Calculated properties

With r2SCAN+rVV10, we obtain for La4PSe3 [I4/mmm] a formation energy from the elements of -2.20 eV/atom.

With r2SCAN, we obtain for AgZnVO4 [I-4] a formation energy from the elements of -1.79 eV/atom.

Calculations on Mg3PbSe4 [Pm-3m] with SCAN yield a formation energy from the elements of -1.10 eV/atom.

Calculations on LiTlI2 [I4/mcm] with r2SCAN+rVV10 yield a formation energy from the elements of -1.04 eV/atom.